Simulation summary

HSE06 + spin-orbit coupling gives LaBiS$_{3}$ [P2$_{1}$/m] a undoped conductivity over relaxation time (900 K) of 0.0021 ×10¹⁸ per Ω m s.
r2SCAN + spin-orbit coupling predicts that ScSeS [P$\bar{1}$] has a undoped conductivity over relaxation time (best conducting, 900 K) of 0.017 ×10¹⁸ per Ω m s, a undoped conductivity over relaxation time (second, 900 K) of 0.0030 ×10¹⁸ per Ω m s and a undoped conductivity over relaxation time (third, 900 K) of 0.00063 ×10¹⁸ per Ω m s.
HSE06 + spin-orbit coupling gives MgAgSb [F-43m] a undoped conductivity over relaxation time (300 K) of 120 ×10¹⁸ per Ω m s, a undoped conductivity over relaxation time (600 K) of 120 ×10¹⁸ per Ω m s and a undoped conductivity over relaxation time (900 K) of 130 ×10¹⁸ per Ω m s.
r2SCAN+U + spin-orbit coupling gives CaNiO$_{3}$ [P6$_{3}$mc] a undoped conductivity over relaxation time (900 K) of 0.00046 ×10¹⁸ per Ω m s.
HSE06 + spin-orbit coupling gives silver indium sulfide [R$\bar{3}$m] a undoped conductivity over relaxation time (600 K) of 0.0041 ×10¹⁸ per Ω m s and a undoped conductivity over relaxation time (900 K) of 0.13 ×10¹⁸ per Ω m s.
HSE06 + spin-orbit coupling gives CdSnAsP [Cc] a undoped conductivity over relaxation time (best conducting, 600 K) of 0.0021 ×10¹⁸ per Ω m s, a undoped conductivity over relaxation time (best conducting, 900 K) of 0.045 ×10¹⁸ per Ω m s, a undoped conductivity over relaxation time (second, 600 K) of 0.0018 ×10¹⁸ per Ω m s, a undoped conductivity over relaxation time (second, 900 K) of 0.041 ×10¹⁸ per Ω m s, a undoped conductivity over relaxation time (third, 600 K) of 0.0018 ×10¹⁸ per Ω m s and a undoped conductivity over relaxation time (third, 900 K) of 0.040 ×10¹⁸ per Ω m s.
r2SCAN + spin-orbit coupling gives AuSeO$_{3}$ [P$\bar{1}$] (remark: The undoped crystal's own electrons and holes change the coefficient by 10 μV/K or more up to 10¹⁸ per cm³ at 900 K, and the second set's often at heavier doping and lower temperature too. Those values hang on the gap, and on giving electrons and holes the same relaxation time. r2SCAN usually makes a gap too narrow. HSE06 gives these bands a gap of 2.17 eV) a undoped conductivity over relaxation time (600 K) of 6.1e-05 ×10¹⁸ per Ω m s and a undoped conductivity over relaxation time (900 K) of 0.0049 ×10¹⁸ per Ω m s.
HSE06 + spin-orbit coupling predicts that LaAg2BiS4 [P2/m] has a undoped conductivity over relaxation time (best conducting, 600 K) of 0.00034 ×10¹⁸ per Ω m s, a undoped conductivity over relaxation time (best conducting, 900 K) of 0.024 ×10¹⁸ per Ω m s, a undoped conductivity over relaxation time (second, 600 K) of 0.00033 ×10¹⁸ per Ω m s, a undoped conductivity over relaxation time (second, 900 K) of 0.018 ×10¹⁸ per Ω m s, a undoped conductivity over relaxation time (third, 600 K) of 0.00014 ×10¹⁸ per Ω m s and a undoped conductivity over relaxation time (third, 900 K) of 0.0096 ×10¹⁸ per Ω m s.
r2SCAN + spin-orbit coupling predicts that ZnGaAlTe$_{2}$Se$_{2}$ [P1] has a undoped conductivity over relaxation time (900 K) of 7.8e-05 ×10¹⁸ per Ω m s.
HSE06 + spin-orbit coupling predicts that GeNb$_{3}$S$_{6}$ [P6$_{3}$/mcm] has a undoped conductivity over relaxation time (300 K) of 130 ×10¹⁸ per Ω m s, a undoped conductivity over relaxation time (600 K) of 130 ×10¹⁸ per Ω m s and a undoped conductivity over relaxation time (900 K) of 130 ×10¹⁸ per Ω m s.